Computed values

We ran r²SCAN+U on triclinic Ca2LaMoO6 (P-1) and found that its mean combined spin moment of each Mo atom and the polarization it induces is 1 μB. We ran r²SCAN+U on MgFeInO4 (Imma) and found that its mean combined spin moment of each Fe atom and the polarization it induces is 5 μB. When Na4Rh3VS8 (R-3m) is calculated with DFT-r2SCAN, the mean combined spin moment of each V atom and the polarization it induces is 2 μB. When cubic Ba2CoTeO6 (Fm-3m) is calculated with r²SCAN+U, the mean combined spin moment of each Co atom and the polarization it induces is 3 μB. We ran r²SCAN+U on trigonal MgZnCoF6 (P-31c) and found that its mean combined spin moment of each Co atom and the polarization it induces is 3 μB. We ran r²SCAN+U on CuMn(SeO4)2 (C2/m) and found that its mean combined spin moment of each Cu atom and the polarization it induces is 1 μB and its mean combined spin moment of each Mn atom and the polarization it induces is 5 μB. We ran r²SCAN+U on rhombohedral SrNi2V2O8 (R-3) and found that its mean combined spin moment of each Ni atom and the polarization it induces is 2 μB. When monoclinic C6H16Cl4MnN2 (P2_1/m) is calculated with r²SCAN+rVV10, the mean combined spin moment of each Mn atom and the polarization it induces is 5 μB. We ran r²SCAN+U on orthorhombic Na2EuMgSb2 (Pmc2_1) and found that its mean combined spin moment of each Eu atom and the polarization it induces is 6.98 μB. When orthorhombic VO (Pmmn) is calculated with DFT-r2SCAN, the mean combined spin moment of each V atom and the polarization it induces is 2.64 μB. We ran DFT-r2SCAN on cubic Ru2CrGe (Fm-3m) and found that its mean combined spin moment of each Cr atom and the polarization it induces is 2.08 μB. When tetragonal LiNiPdF6 (P4_2nm) is calculated with r²SCAN+U, the mean combined spin moment of each Ni atom and the polarization it induces is 2 μB and the mean combined spin moment of each Pd atom and the polarization it induces is 1 μB. We ran DFT-r2SCAN on orthorhombic AgSO4 (Pnma) and found that its mean combined spin moment of each Ag atom and the polarization it induces is 0.80 μB. When hexagonal FrNiCl3 (P6_3/mmc) is calculated with r²SCAN+U+rVV10, the mean combined spin moment of each Ni atom and the polarization it induces is 2 μB. When troilite (FeS) (P-62c) is calculated with DFT-r2SCAN, the mean combined spin moment of each Fe atom and the polarization it induces is 3.52 μB. When Cs3TlV2Cl9 (C2/m) is calculated with r²SCAN+U+rVV10, the mean combined spin moment of each V atom and the polarization it induces is 2.5 μB. When LaCrIrO6 (P-31c) is calculated with DFT-r2SCAN, the mean combined spin moment of each Cr atom and the polarization it induces is 2.32 μB and the mean combined spin moment of each Ir atom and the polarization it induces is 2.27 μB. When orthorhombic LaCoZn2 (Cmcm) is calculated with DFT-r2SCAN, the mean combined spin moment of each Co atom and the polarization it induces is 0.90 μB. We ran r²SCAN+U on orthorhombic CuHgPdO4 (Imma) and found that its mean combined spin moment of each Cu atom and the polarization it induces is 1 μB.